First-principles data

We ran r2SCAN meta-GGA on Ca4Zn3Si (space group #25) and found that its field gradient Vzz (Si) is -1.76 ×10²¹ V/m² and its field gradient's asymmetry (Si) is 0.19.

We ran a dielectric-dependent hybrid with spin–orbit coupling on β-Al0.25Ga1.75O3/β-Al1.25In0.5Ga0.25O3 on β-In0.25Ga1.75O3(001) (remark: this method failed a lab check: barrier for holes) and found that its hole barrier from the first layer into the second is 0.219 eV.

When CoP4O12 (space group #4) is calculated with HSE06 hybrid DFT, the computed band gap is 1.40 eV.

We ran r2SCAN meta-GGA on the Sr3Rh8B6 (111) surface (space group #69) (Rh-terminated, with Sr beneath) and found that its work function is 3.24 eV.

When CuFeF6 (space group #225) is calculated with r2SCAN+U, the computed least direct gap is 1.95 eV.

When R-3m PdCoO2(01-12) on P42/mnm SnO2(110), fit 2 is calculated with r2SCAN+rVV10 (remark: this method failed a lab check: work of separation), the work of separation is 1.36 J/m².

We ran r2SCAN+rVV10 on o-SiP2 (space group #62) and found that its shear modulus is 24.7 GPa, its Young's modulus is 59.0 GPa, its Poisson ratio is 0.20, its density is 2.42 g/cm³, its hydrostatic bulk modulus is 26.0 GPa and its universal anisotropy index is 3.5. As measured, SiP2 (phase not stated) has a bulk modulus of 128.4 GPa (298 K).

When MoCrCo (space group Imma) is calculated with r2SCAN meta-GGA, the log moment slope with log volume is 7.77 and the hydrostatic bulk modulus is 222 GPa.